Computed values

Crystal, Symmetry, Method, Result
Pt5Co, Cmmm, r²SCAN, volume of the conventional unit cell (Z = 2) 177.3 Å³; volume per atom 14.77 Å³
Hf2Te3, R-3, r²SCAN, "volume of the unit cell (hexagonal axes, Z = 6) 843.0 Å³"